r²SCAN gives monoclinic K2(HCO3)F·H2O in P2_1/m, no. 11 a vibrational free energy (50 K) of 141 meV/atom, a vibrational free energy (100 K) of 139 meV/atom, a vibrational free energy (200 K) of 127 meV/atom, a vibrational free energy (298 K) of 109 meV/atom, a vibrational free energy (600 K) of 25 meV/atom and a vibrational free energy (1000 K) of -131 meV/atom.

r²SCAN predicts that In on Sn's site next to N on O's site in α-SnO in P4/nmm has a binding energy (positive if they attract) (In_Sn(-1) + N_O(-1) → In_Sn–N_O(-2)) of -0.41 eV.

r²SCAN+rVV10 gives F-43m BP(111)B on Fm-3m CaF2(111) a work of separation of 0.39 J/m², a shortest distance across of 1.49 Å and an interface dipole of 2.04 eV.

HSE06 predicts that orthorhombic ordered Mg0.5Zn0.5S (001) in Pnma, no. 62 (13.7 Å thick film) has a calculated smallest direct gap of 3.314 eV.

r²SCAN+U predicts that monoclinic LiMn2P3O10 in P2_1/m, no. 11 has a volume of 11.5 Å³/atom.

r²SCAN gives trigonal ordered Mg0.5Zn1.5IrGe in P3m1, no. 156 a plasma frequency of 5.32 eV, a rms Fermi velocity of 9.94 ×10⁵ m/s, a resistivity times mean free path of 17.7 ×10⁻¹⁶ Ω m², a lowest plasma frequency of 1.51 eV, a highest plasma frequency of 6.43 eV and a resistivity times mean free path along best axis of 12.2 ×10⁻¹⁶ Ω m².

r²SCAN gives tetragonal Lu2BC2 (211) in I4/mmm, no. 139 a surface energy of 1.72 J/m2.

r²SCAN predicts that rhombohedral SrNiAgGa in R3m, no. 160 (remark: without LO-TO splitting) has a top optical phonon of 203 cm-1.

r²SCAN gives monoclinic Hf2TiNi3PdAs4 in Pm, no. 6 a resistivity times mean free path along worst axis of 186 ×10⁻¹⁶ Ω m².

r²SCAN+rVV10 with HSE06 band edges predicts that S-site Cl (Cl_{S}) in monoclinic InSbS in C2/m, no. 12 (remark: further charges may be stable) has a zero phonon line (hole capture at charge -1) of 0.98 eV, a relaxation energy (hole capture at charge -1) of 0.27 eV, a mean phonon energy (hole capture at charge -1) of 18 meV, a lower bound on the Huang Rhys factor (hole capture at charge -1) of 14.7, a classical barrier to nonradiative capture (hole capture at charge -1) of 0.46 eV and an emission peak if radiative (hole capture at charge -1) of 0.71 eV.

r²SCAN+rVV10 predicts that SbSiTe3 in R-3 has a mean Bader charge (Sb) of 0.64 e, a mean Bader charge (Si) of 0.70 e and a mean Bader charge (Te) of -0.45 e.

PBEsol predicts that orthorhombic SrAgAsO4 in Cmcm, no. 63 has a lowest optical phonon at the zone centre (negative if imaginary) of 34.72 cm⁻¹, a mean electronic relative permittivity of 3.825 and a long-wavelength refractive index (mean over directions) of 1.956.

r²SCAN+rVV10 predicts that AsPoBr in P3m1 has a field gradient Vzz (Br) of 10.4 ×10²¹ V/m², a field gradient's asymmetry (Br) of 0.00, a quadrupole coupling size (Br) of 78.0 MHz and a highest NQR line (Br) of 39.0 MHz.

TM predicts that tetragonal CoPdP (100) in P4/nmm, no. 129 (5.3 Å thick film) has a density of states within about 0.2 eV of the Fermi level of 0.570 states/eV per atom.

r²SCAN gives La2Zn3AlGe4 in P-4m2 an absorption of a small sphere in water (400 to 700 nm) of 11 μm²/μm³ and an absorption of a small sphere in water (700 to 1350 nm) of 4.2 μm²/μm³.

r²SCAN+U gives monoclinic nickel aluminum oxide in Cm, no. 8 a switching barrier upper bound of 70.3 meV/atom.

strained cells' levels (r²SCAN, without spin-orbit coupling) predicts that Li2CaGeO4 in I-42m has an electrons' deformation potential of 3.3 eV.

r²SCAN predicts that rhombohedral GaSbO3 (0001) in R-3, no. 148 has a surface ionization energy of 5.64 eV.

r²SCAN+rVV10 gives rhombohedral CaCd2Cl6 in R3, no. 146 a hole mass (in the ab plane) of 8.5 m_e and a hole mass (along c) of 4.1 m_e.

r²SCAN gives Ca4ZnSi7 in C2 an energy of formation of -0.44 eV/atom.

r²SCAN shifted to the HSE06 gap predicts that rhombohedral AgCoS2 in R-3m, no. 166 has a calculated onset above band gap of 1.21 eV, an onset of direct absorption at 10 per μm of 2.57 eV, a direct absorption at 589 nm of 0.00 per μm and an efficiency of an ideal solar cell 0.5 μm thick by direct absorption of 5.4 %.

r²SCAN predicts that hexagonal LiRh in P-6m2, no. 187 has a lowest optical phonon at the zone centre (negative if imaginary) of 178.0 cm⁻¹, a resistivity from phonons at 300 K (in the basal plane) of 6.312 μΩ cm, a resistivity from phonons at 300 K (along c) of 755.2 μΩ cm, an electron-phonon coupling constant λ of 0.339 and an electrons' mean free path at 300 K of 10.85 nm.

PET-OMat-S (machine-learned potential) predicts that trigonal ordered Mg0.125Cd0.875S in P3m1, no. 156 has a bulk modulus of 53 GPa.

r²SCAN with HSE06 band edges gives F vacancy in Sr5V3O12F in P63/m (remark: further charges may be stable) an emission width at 300 K (hole capture at charge 0) of 0.51 eV.

HSE06 gives trigonal Cs3Ag2InF9 in P-3m1, no. 164 a calculated gap of one spin of 4.39 eV.

PBEsol predicts that cubic Cs2NbI6 in Fm-3m, no. 225 has a density of states within about 0.4 eV of the Fermi level of 0.731 states/eV per atom.

r²SCAN+rVV10 with HSE06 band edges predicts that S-site N (N_{S}) in monoclinic SrSn3S4 in Pm, no. 6 (crystallographic site 1b, atomic coordinates (0.82, 0.5, 0.46)) has a transition level above valence band (0/-1) of 0.01 eV and a transition level below conduction band (0/-1) of 1.08 eV.

r²SCAN predicts that tetragonal K2NaPuF8 in I4/mmm, no. 139 has a mean electron mass of 21.00 m_e.

r²SCAN gives orthorhombic CaCu5Ga7 in Imm2, no. 44 a resistivity times mean free path along worst axis of 16.3 ×10⁻¹⁶ Ω m².

HSE06 + spin-orbit coupling gives monoclinic AuGeSiP3 in Cm, no. 8 a undoped carriers of each sign (300 K) of 9.7e+18 per cm³, a undoped carriers of each sign (600 K) of 3.9e+19 per cm³ and a undoped carriers of each sign (900 K) of 8.5e+19 per cm³.

r²SCAN gives tetragonal La2CuN2 in I4/mmm, no. 139 a resistivity times mean free path along worst axis of 24.5 ×10⁻¹⁶ Ω m².

r²SCAN+U predicts that monoclinic MnFe3F10 in P2/c, no. 13 has a density of 3.71 g/cm³ and an energy above competing phases of 31 meV/atom.